Within Boltzmann equation in r2SCAN, Sr3UO6 (P21/c) (temperature: 300) is found to have a lattice thermal conductivity (κxx + κyy + κzz)/3 at 300 K (r2SCAN, BTE) of 1.45 W/m-K.

the (001) La2Au surface (Pnma) was studied in PBE, where its surface energy per unit area equals 0.8 J m⁻².

Mn2OSe (P-4m2) was studied in HSE06, where its largest atom-resolved magnetic moment equals 3.98 μB, its magnetisation μ0M equals 0.00 T and its min(E_non-FM) − EFM equals -216 meV per magnetic atom.

Within r2SCAN, SrHg2F6 (P-3m1) is found to have a calculated density of 7.48 g/cm3, an energy relative to competing phases of 6 meV/atom and a cohesive energy (E_coh) of 3.37 eV atom⁻¹.

Within PBE+D3(BJ), a sheet of Mg2SnBr6 (C2/m) (1 layer thick) is found to have a cleavage energy of 0.2 J m⁻².

BaCaFe4O7 (Cc) was studied in r2SCAN+U, where its calculated density equals 4.68 g/cm3 and its energy relative to competing phases equals 13 meV/atom.

Within r2SCAN, Li2EuSn (Fm-3m) is found to have a largest atom-resolved magnetic moment of 6.86 μB, a magnetisation μ0M of 0.94 T, an unsigned degree of spin polarisation at EF of 84 % and a min(E_non-FM) − EFM of 2.5 meV per magnetic atom.

Within r2SCAN+rVV10, AgYCl6 (C2) is found to have a calculated density of 3.06 g/cm3, an energy relative to competing phases of 96 meV/atom and a cohesive energy (E_coh) of 3.41 eV atom⁻¹.

Within r2SCAN, CsRbO (P2/m) is found to have a net magnetic moment μ of 0.0 μB/atom.

Within r2SCAN+rVV10, K2PtCl6-type K2SiH6 is found to have a net magnetic moment μ of 0.0 μB/atom.

A sheet of PbBrI (R3m) (3-layer-thick film) was studied in r2SCAN+rVV10, where its cleavage energy equals 0.2 J m⁻².

HfMnIr2 (Fm-3m) (double counting: fixed, kelvin: 600) was studied in PBEsol+DMFT at 600 K with a fixed double counting, where its relative DMFT spectral weight of the magnetic ions at the poorer gap edge (taken as 0 for no gap or a gap set by a wide band) equals 0.0 %.

Within r2SCAN, Y3Pt2CuAl3 (P-62m) (NM calculation) is found to have a ΔHf of -1.0 eV atom⁻¹.

NdNiSb (P63/mmc) was studied in PBE, where its ΔHf equals -0.8 eV atom⁻¹.

SrMg2As2 (I4/mmm) was studied in HSE06, where its theoretical bandgap equals 1.0 eV.

cubic BAs ((111) plane strained biaxially by +1.6%) was studied in PET-OMat-S (machine-learned potential), where its strain energy equals 7.060 meV/atom and its avg. in-plane stress (+ = tension) equals 4.958 GPa.

CaAg2S2 (P-3m1) was studied in r2SCAN, where its calculated density equals 5.13 g/cm3 and its energy relative to competing phases equals 22 meV/atom.

Within r2SCAN, YP2 (Pnma) is found to have a net magnetic moment μ of 0.0 μB/atom.

Within PBE, matlockite-type PbIF is found to have a net magnetic moment μ of 0.0 μB/atom.

Within rev-vdW-DF2, KSnP (P63mc) is found to have a mean atomic volume of 30 A^3/atom.

Within r2SCAN, LaIr4PbB4 (F222) is found to have a mean atomic volume of 15 A^3/atom.

Rh3Hg4Tl2 (I4/mcm) was studied in r2SCAN, where its net magnetic moment μ equals 0.0 μB/atom.

Ac3Si3F2 (Cmcm) was studied in r2SCAN+rVV10 (remark: the magnetic order is undecided), where its net magnetic moment μ equals 0.1 μB/atom.

Within MACE-MPA-0+D3(BJ) (machine-learned potential), antifluorite Na2S (Fm-3m) ((001) plane strained biaxially by +2%) is found to have a strain energy of 3.887 meV/atom and an avg. in-plane stress (+ = tension) of 1.355 GPa.

CuSb2Te2I (P-3m1) was studied in r2SCAN, where its solar absorptivity of a planar surface equals 50 %, its plasmonic figure of merit −ε′/ε″ at 633 nm equals 0.00, its R at 633 nm equals 48 %, its T_vis (daylight, 10 nm thick film) equals 16 %, its reflectivity difference ΔR between polarisations at λ = 633 nm equals 7 points and its imaginary part of the interband dielectric function averaged over 800–2500 nm equals 17.2.

Within r2SCAN, Ti2TaCo6Ge3 (Immm) is found to have a mean atomic volume of 12 A^3/atom.

Within r2SCAN, LaIrSi3 (I4mm) is found to have a ΔHf of -0.9 eV atom⁻¹.

CrSiSe3 (R-3) was studied in r2SCAN+rVV10, where its theoretical bandgap equals 1.6 eV.

Cs2TiOF4 (Pna21) was studied in HSE06, where its theoretical bandgap equals 6.5 eV.

Within PBEsol, fcc Ca (6 GPa) (remark: doubtful: the average over energy may be far from the value at the Fermi level itself, and can even change the other way) is found to have a N(E) within ~0.2 eV of EF of 0.922 states/eV per atom.

Within r2SCAN, CaCoSi (P4/nmm) is found to have an incompressibility of 65 GPa.

Within PBEsol, BaHg2Sn2 (I4/mmm) is found to have a ΔHf of -0.5 eV atom⁻¹.